Simulation summary

Compound  Symmetry  Method  Magnetic moment [μB/atom]
AgBi(CO3)2  R3m  rev-vdW-DF2  0.0